| compound | space group | theory | electronic DOS at the Fermi energy [per eV per atom] |
|---|---|---|---|
| orthorhombic C2 Cu1 Sc4 | Cmcm | r2SCAN meta-GGA | 0.48 |